Computed values

Q: What does GFN1-xTB (tight binding) give for intermetallic RuCu<sub>7</sub> (Fm-3m)?
A: The lowest ω<sub>opt</sub>(Γ) (< 0 if imaginary) is 69.11 cm^-1.

Q: What does MEAM (force field) give for intermetallic Co<sub>2</sub>Fe<sub>3</sub> (C2/m) (-1.2% biaxial strain in the (001) plane)?
A: The lowest ω<sub>opt</sub>(Γ) (< 0 if imaginary) is 102.9 cm^-1.

Task: estimate the GFN1-xTB (tight binding) result for tetradymite-type Bi<sub>2</sub>Se<sub>2</sub>Te (+2.4% shear strain between [1-100] and [11-20]).
Answer: lowest ω<sub>opt</sub>(Γ) (< 0 if imaginary) 50.79 cm^-1

Q: What does r2SCAN+D3(BJ) give for CB<sub>4</sub>Cl<sub>6</sub>O (R3m) (at 4.5 GPa)?
A: The lowest ω<sub>opt</sub>(Γ) (< 0 if imaginary) is 44.23 cm^-1.

Q: What does r2SCAN give for D022-Mn<sub>3</sub>Ga?
A: The lowest ω<sub>opt</sub>(Γ) (< 0 if imaginary) is 182.5 cm^-1.

Q: What does rVV10 give for WTe<sub>3</sub>Se<sub>8</sub> (R-3m) (at 1 GPa)?
A: The lowest ω<sub>opt</sub>(Γ) (< 0 if imaginary) is 44.89 cm^-1.

Q: What does SevenNet-0 (machine-learned potential) give for intermetallic Ti<sub>4</sub>PdAg (Cmmm)?
A: The lowest ω<sub>opt</sub>(Γ) (< 0 if imaginary) is 44.66 cm^-1.

Q: What does r2SCAN give for Li2TlAsI6 (R-3)?
A: The lowest ω<sub>opt</sub>(Γ) (< 0 if imaginary) is 30.49 cm^-1, the direction-averaged optical dielectric constant is 5.280 and the isotropically averaged refractive index n(λ → ∞) is 2.298.

Q: What does PBEsol give for BaSrAsBr (R3m)?
A: The lowest ω<sub>opt</sub>(Γ) (< 0 if imaginary) is 57.83 cm^-1, the direction-averaged optical dielectric constant is 6.130, the average lattice thermal conductivity at 300 K is 1.092 W m-1 K-1, the κ<sub>lat</sub> ⊥ c at 300 K is 1.321 W m-1 K-1, the c-axis lattice thermal conductivity at 300 K is 0.634 W m-1 K-1 and the isotopically pure lattice thermal conductivity κ<sub>pure</sub> at 300 K, averaged over x, y and z is 1.095 W m-1 K-1.

Task: estimate the PBEsol result for intermetallic WRuAl<sub>2</sub> (I4/mmm).
Answer: lowest ω<sub>opt</sub>(Γ) (< 0 if imaginary) 106.5 cm^-1

Q: What does r2SCAN give for CdMgO2 (P4/mmm) (remark: doubtful)?
A: The lowest ω<sub>opt</sub>(Γ) (< 0 if imaginary) is 132.5 cm^-1.

Q: What does MACE-MPA-0 (machine-learned potential) give for MgBiO3 (R-3) (-2% biaxial strain in the (10-10) plane)?
A: The lowest ω<sub>opt</sub>(Γ) (< 0 if imaginary) is 89.42 cm^-1.